Within PET-OMAD-S (machine-learned potential), MgS₂Se₂Zn₃ (P3m1) is found to have a volume of the unit cell of 172.7 Å³ and a number of formula units Z of 1.
Within GAM, N₂PTl (Fd-3m) is found to have a conventional cell volume of 427.8 Å³ and a number of formula units Z of 8.
Within vdW-DF-cx, Zn2TeSe (P-4m2) is found to have a volume of the unit cell (4 atoms) of 104.9 Å³ and a volume per atom of 26.22 Å³.
Within DFT (r2SCAN), monoclinic Ca₂Nb₂O₇ is found to have a cell volume (44 atoms) of 559.7 Å³.
Within Hartree-Fock+SOC, AgAlLiSc (I-4m2) is found to have a unit-cell volume (Z = 2) of 148.9 Å³.
Within DFT (LDA), half-Heusler CoSbTi is found to have a cell volume V of 193.4 Å³ and a number of atoms in the cell of 12.
Within DFT (PBEsol), GeIr (Pnma) is found to have a unit cell volume of 123.7 Å³ and a number of formula units Z of 4.
Within hybrid DFT (HSE06), AgAuMgY (I4/mmm) is found to have a conventional cell volume (Z = 4) of 335.2 Å³ and a volume per atom of 20.95 Å³.
Within DFT (r2SCAN), NScZr (R3m) is found to have a conventional cell volume (hexagonal axes) of 421.5 Å³ and a number of formula units Z of 9.
CuPdSb₂ (P-3m1) was studied in SevenNet-l3i5 (machine-learned potential), where its unit cell volume (4 atoms) equals 81.11 Å³.
Within PET-OMat-S (machine-learned potential), BaHgKSb (F-43m) is found to have a volume of the unit cell (Z = 4) of 591.4 Å³.
C₄N₅S₃ (P-1) was studied in r²SCAN+D3(BJ), where its cell volume V (24 atoms) equals 324.4 Å³ and its volume per atom equals 13.52 Å³.
Within PET-OMat-S (machine-learned potential), Co4Ti3Fe (Im-3m) is found to have a unit cell volume of 204.3 Å³ and a number of atoms in the cell of 16.
Y2C electride (R-3m) was studied in PET-OMat-S (machine-learned potential), where its unit cell volume (hexagonal axes, Z = 3) equals 206.2 Å³.
Within DFT (PBEsol), InO₃PSr₃ (P6₃/mmc) is found to have a volume of the conventional unit cell of 380.4 Å³, a number of atoms in the cell of 16 and a volume per atom of 23.78 Å³.
ordered PbS₀.₆Se₀.₄ (R-3m) was studied in WC, where its unit-cell volume (hexagonal axes) equals 818.0 Å³ and its number of atoms in the cell equals 30.
Within DFT (PBEsol), Ba2ZnAsP (Ima2) is found to have a cell volume V of 570.9 Å³ and a number of atoms in the cell of 20.
Within DFT (r2SCAN), TiReB (Cmcm) is found to have a unit cell volume of 140.5 Å³ and a number of atoms in the cell of 12.
Fe₂O₅Zn₂ (P6₃/mmc) was studied in r²SCAN+U, where its unit cell volume (18 atoms) equals 206.5 Å³.
Within DFT (r2SCAN), Ca₈IrSn₂ (C2/m) is found to have a cell volume (Z = 2) of 671.0 Å³.
MoVZr₂ (R-3m) was studied in DFT (r2SCAN), where its volume of the unit cell (hexagonal axes) equals 226.3 Å³, its number of formula units Z equals 3 and its volume per atom equals 18.86 Å³.
Within DFT (PBEsol), AlNbW₂ (I4₁/amd) is found to have a unit cell volume of 507.9 Å³ and a number of atoms in the cell of 32.
Zn3SeTe2 (Imm2) was studied in MACE-MPA-0 (machine-learned potential), where its unit-cell volume (12 atoms) equals 331.8 Å³.
AuCoSn₄ (P4/mmm) was studied in BLYP, where its unit cell volume (6 atoms) equals 149.9 Å³.